Calculated properties

## Ir₅Hf₄Y [P4/mmm, No. 123]
DFT (r2SCAN) results
V_zz at the Y nucleus: -7.46 ×10²¹ V/m²
quadrupole asymmetry parameter for yttrium: 0.00

## La₈Ge₃SbTe₄ [R-3m, No. 166]
r²SCAN+rVV10 results
V_zz at the Ge nucleus: 1.19 ×10²¹ V/m²
quadrupole asymmetry parameter for germanium: 0.59
absolute value of eQV_zz/h at the germanium nucleus: 5.63 MHz
maximum germanium nuclear quadrupole resonance (NQR) frequency: 0.911 MHz
V_zz at the Sb nucleus: 2.34 ×10²¹ V/m²
quadrupole asymmetry parameter for antimony: 0.00

## BiY₆P₃Se₂ [C2/m, No. 12]
DFT (r2SCAN) results
V_zz at the Bi nucleus: 2.60 ×10²¹ V/m²
quadrupole asymmetry parameter for bismuth: 0.78
absolute value of eQV_zz/h at the bismuth nucleus: 26.5 MHz
maximum bismuth nuclear quadrupole resonance (NQR) frequency: 4.19 MHz
V_zz at the Se nucleus: -1.86 ×10²¹ V/m²
quadrupole asymmetry parameter for selenium: 0.92

## PtAg2Au [C2/m]
DFT (r2SCAN) results
V_zz at the Ag nucleus: -5.23 ×10²¹ V/m²
quadrupole asymmetry parameter for silver: 0.06

## LaGaAl [P-6m2]
DFT (r2SCAN) results
V_zz at the La nucleus: 3.11 ×10²¹ V/m²
quadrupole asymmetry parameter for lanthanum: 0.00
absolute value of eQV_zz/h at the lanthanum nucleus: 15.5 MHz
maximum lanthanum nuclear quadrupole resonance (NQR) frequency: 3.32 MHz
V_zz at the Ga nucleus: 1.52 ×10²¹ V/m²
quadrupole asymmetry parameter for gallium: 0.00

## NiKCs₂Br₆ [P-3m1, No. 164]
r²SCAN+U+rVV10 results
V_zz at the Cs nucleus: 6.02 ×10²¹ V/m²
quadrupole asymmetry parameter for cesium: 0.00
absolute value of eQV_zz/h at the cesium nucleus: 0.500 MHz
maximum cesium nuclear quadrupole resonance (NQR) frequency: 0.107 MHz
V_zz at the K nucleus: -2.29 ×10²¹ V/m²
quadrupole asymmetry parameter for potassium: 0.00

## Pd8AlGe2 [Immm]
DFT (r2SCAN) results
V_zz at the Al nucleus: 1.08 ×10²¹ V/m²
quadrupole asymmetry parameter for aluminum: 0.37
absolute value of eQV_zz/h at the aluminum nucleus: 3.83 MHz
maximum aluminum nuclear quadrupole resonance (NQR) frequency: 1.12 MHz
V_zz at the Ge nucleus: 3.31 ×10²¹ V/m²
quadrupole asymmetry parameter for germanium: 0.26

## RhY₂CaO₆ [P2₁/c, No. 14]
DFT (r2SCAN) results
V_zz at the Y nucleus: -10.6 ×10²¹ V/m²
quadrupole asymmetry parameter for yttrium: 0.79
V_zz at the Ca nucleus: 2.09 ×10²¹ V/m²
quadrupole asymmetry parameter for calcium: 0.38
absolute value of eQV_zz/h at the calcium nucleus: 2.06 MHz
maximum calcium nuclear quadrupole resonance (NQR) frequency: 0.435 MHz

## NH₄CH₂NS₂ [Pca2₁, No. 29]
r²SCAN+rVV10 results
V_zz at the C nucleus: 3.21 ×10²¹ V/m²
quadrupole asymmetry parameter for carbon: 0.15

## SnSrOTe [Pbcm, No. 57]
r²SCAN+rVV10 results
V_zz at the Sr nucleus: 7.17 ×10²¹ V/m²
quadrupole asymmetry parameter for strontium: 0.23
absolute value of eQV_zz/h at the strontium nucleus: 52.9 MHz
maximum strontium nuclear quadrupole resonance (NQR) frequency: 8.77 MHz
V_zz at the Sn nucleus: -22.2 ×10²¹ V/m²
quadrupole asymmetry parameter for tin: 0.04

## CsCaSbI6 [P312]
r²SCAN+rVV10 results
V_zz at the Cs nucleus: -2.11 ×10²¹ V/m²
quadrupole asymmetry parameter for cesium: 0.00
absolute value of eQV_zz/h at the cesium nucleus: 0.175 MHz
maximum cesium nuclear quadrupole resonance (NQR) frequency: 0.038 MHz
V_zz at the Ca nucleus: 0.017 ×10²¹ V/m²
quadrupole asymmetry parameter for calcium: 0.00

## AlGaZnTa [I-4m2, No. 119]
DFT (r2SCAN) results
V_zz at the Al nucleus: 4.71 ×10²¹ V/m²
quadrupole asymmetry parameter for aluminum: 0.00
absolute value of eQV_zz/h at the aluminum nucleus: 16.7 MHz
maximum aluminum nuclear quadrupole resonance (NQR) frequency: 5.00 MHz

## Al₈W₂V [C2/m, No. 12]
DFT (r2SCAN) results
V_zz at the V nucleus: -4.61 ×10²¹ V/m²
quadrupole asymmetry parameter for vanadium: 0.47
absolute value of eQV_zz/h at the vanadium nucleus: 5.79 MHz
maximum vanadium nuclear quadrupole resonance (NQR) frequency: 1.21 MHz
V_zz at the W nucleus: -19.9 ×10²¹ V/m²
quadrupole asymmetry parameter for tungsten: 0.71

## Cu₄RuSc [F-43m, No. 216]
DFT (r2SCAN) results
V_zz at the Sc nucleus: 0.00 ×10²¹ V/m²
V_zz at the Ru nucleus: 0.00 ×10²¹ V/m²
V_zz at the Cu nucleus: -0.62 ×10²¹ V/m²
quadrupole asymmetry parameter for copper: 0.00
absolute value of eQV_zz/h at the copper nucleus: 3.31 MHz
maximum copper nuclear quadrupole resonance (NQR) frequency: 1.66 MHz

## Sr₃NaSbO₆ [R-3c, No. 167]
DFT (r2SCAN) results
V_zz at the O nucleus: 7.44 ×10²¹ V/m²
quadrupole asymmetry parameter for oxygen: 0.14
absolute value of eQV_zz/h at the oxygen nucleus: 4.60 MHz
maximum oxygen nuclear quadrupole resonance (NQR) frequency: 1.38 MHz

## MgCaK₂H₆ [Fm-3m, No. 225]
DFT (r2SCAN) results
V_zz at the K nucleus: 0.00 ×10²¹ V/m²
V_zz at the Ca nucleus: 0.00 ×10²¹ V/m²
V_zz at the Mg nucleus: 0.00 ×10²¹ V/m²
V_zz at the H nucleus: 0.51 ×10²¹ V/m²
quadrupole asymmetry parameter for hydrogen: 0.00
absolute value of eQV_zz/h at the hydrogen nucleus: 0.035 MHz

## Mg₄B₆O₁₂Se [I-43m, No. 217]
DFT (r2SCAN) results
V_zz at the Mg nucleus: 0.24 ×10²¹ V/m²
quadrupole asymmetry parameter for magnesium: 0.00
absolute value of eQV_zz/h at the magnesium nucleus: 1.16 MHz
maximum magnesium nuclear quadrupole resonance (NQR) frequency: 0.347 MHz
V_zz at the B nucleus: -0.135 ×10²¹ V/m²
quadrupole asymmetry parameter for boron: 0.00

## Pb₃FeLa₅ [P6₃/mcm, No. 193]
DFT (r2SCAN) results
V_zz at the Fe nucleus: -2.79 ×10²¹ V/m²
quadrupole asymmetry parameter for iron: 0.00
V_zz at the Pb nucleus: 22.7 ×10²¹ V/m²
quadrupole asymmetry parameter for lead: 0.72

## C₁₀H₇N₃O [P-1, No. 2]
r²SCAN+rVV10 results
V_zz at the O nucleus: 14.2 ×10²¹ V/m²
quadrupole asymmetry parameter for oxygen: 0.30
absolute value of eQV_zz/h at the oxygen nucleus: 8.78 MHz
maximum oxygen nuclear quadrupole resonance (NQR) frequency: 2.59 MHz

## Sr₅Ge₅Si₂ [C2/m, No. 12]
DFT (r2SCAN) results
V_zz at the Si nucleus: -2.12 ×10²¹ V/m²
quadrupole asymmetry parameter for silicon: 0.19

## SnAu₆CuSr₂ [C2/m, No. 12]
DFT (r2SCAN) results
V_zz at the Sr nucleus: 1.23 ×10²¹ V/m²
quadrupole asymmetry parameter for strontium: 0.22
absolute value of eQV_zz/h at the strontium nucleus: 9.08 MHz
maximum strontium nuclear quadrupole resonance (NQR) frequency: 1.51 MHz
V_zz at the Cu nucleus: -3.79 ×10²¹ V/m²
quadrupole asymmetry parameter for copper: 0.29

## V5Fe4P4 [I4/m]
DFT (r2SCAN) results
V_zz at the Fe nucleus: -1.83 ×10²¹ V/m²
quadrupole asymmetry parameter for iron: 0.32
V_zz at the P nucleus: 1.86 ×10²¹ V/m²
quadrupole asymmetry parameter for phosphorus: 0.35

## Sn₂Cu₂Y [P2₁/m, No. 11]
DFT (r2SCAN) results
V_zz at the Y nucleus: 2.29 ×10²¹ V/m²
quadrupole asymmetry parameter for yttrium: 0.34

## Cd₂BiNaF₈ [I4/mmm, No. 139]
DFT (r2SCAN) results
V_zz at the Na nucleus: -0.095 ×10²¹ V/m²
quadrupole asymmetry parameter for sodium: 0.00
absolute value of eQV_zz/h at the sodium nucleus: 0.238 MHz
maximum sodium nuclear quadrupole resonance (NQR) frequency: 0.119 MHz
V_zz at the Bi nucleus: -2.05 ×10²¹ V/m²
quadrupole asymmetry parameter for bismuth: 0.00

## Ga₆V₅Ta [P2/m, No. 10]
DFT (r2SCAN) results
V_zz at the Ta nucleus: 14.9 ×10²¹ V/m²
quadrupole asymmetry parameter for tantalum: 0.22
absolute value of eQV_zz/h at the tantalum nucleus: 1140 MHz
maximum tantalum nuclear quadrupole resonance (NQR) frequency: 243 MHz

## LiTlScBr5 [C2/c]
r²SCAN+rVV10 results
V_zz at the Li nucleus: 0.036 ×10²¹ V/m²
quadrupole asymmetry parameter for lithium: 0.70
absolute value of eQV_zz/h at the lithium nucleus: 0.035 MHz
maximum lithium nuclear quadrupole resonance (NQR) frequency: 0.019 MHz
V_zz at the Tl nucleus: 13.2 ×10²¹ V/m²
quadrupole asymmetry parameter for thallium: 0.60

## Cr₂Tl₃RbCl₉ [P-3m1, No. 164]
r²SCAN+U+rVV10 results
V_zz at the Rb nucleus: -5.42 ×10²¹ V/m²
quadrupole asymmetry parameter for rubidium: 0.11
absolute value of eQV_zz/h at the rubidium nucleus: 17.5 MHz
maximum rubidium nuclear quadrupole resonance (NQR) frequency: 8.76 MHz
V_zz at the Cr nucleus: -5.52 ×10²¹ V/m²
quadrupole asymmetry parameter for chromium: 0.03

## Cu₃La₂Ca [P4/mmm, No. 123]
DFT (r2SCAN) results
V_zz at the La nucleus: -3.29 ×10²¹ V/m²
quadrupole asymmetry parameter for lanthanum: 0.00
absolute value of eQV_zz/h at the lanthanum nucleus: 16.4 MHz
maximum lanthanum nuclear quadrupole resonance (NQR) frequency: 3.51 MHz

## ZnCu₃Ba [P2₁/m, No. 11]
DFT (r2SCAN) results
V_zz at the Ba nucleus: -4.83 ×10²¹ V/m²
quadrupole asymmetry parameter for barium: 0.96
absolute value of eQV_zz/h at the barium nucleus: 27.6 MHz
maximum barium nuclear quadrupole resonance (NQR) frequency: 15.7 MHz
V_zz at the Zn nucleus: -5.43 ×10²¹ V/m²
quadrupole asymmetry parameter for zinc: 0.56

## LaSiF [Cmcm, No. 63]
DFT (r2SCAN) results
V_zz at the La nucleus: -2.03 ×10²¹ V/m²
quadrupole asymmetry parameter for lanthanum: 0.09
absolute value of eQV_zz/h at the lanthanum nucleus: 10.1 MHz
maximum lanthanum nuclear quadrupole resonance (NQR) frequency: 2.17 MHz
V_zz at the Si nucleus: 2.10 ×10²¹ V/m²
quadrupole asymmetry parameter for silicon: 0.42

## Ni(IO₃)₂·2H₂O [Pbca, No. 61]
r²SCAN+rVV10 results
V_zz at the Ni nucleus: -1.20 ×10²¹ V/m²
quadrupole asymmetry parameter for nickel: 0.47
absolute value of eQV_zz/h at the nickel nucleus: 4.69 MHz
maximum nickel nuclear quadrupole resonance (NQR) frequency: 2.43 MHz
V_zz at the I nucleus: -52.7 ×10²¹ V/m²
quadrupole asymmetry parameter for iodine: 0.05

## In₂Ni₃S₂ [R-3m, No. 166]
DFT (r2SCAN) results
V_zz at the Ni nucleus: 3.10 ×10²¹ V/m²
quadrupole asymmetry parameter for nickel: 0.20
absolute value of eQV_zz/h at the nickel nucleus: 12.1 MHz
maximum nickel nuclear quadrupole resonance (NQR) frequency: 6.11 MHz
V_zz at the S nucleus: -2.85 ×10²¹ V/m²
quadrupole asymmetry parameter for sulfur: 0.00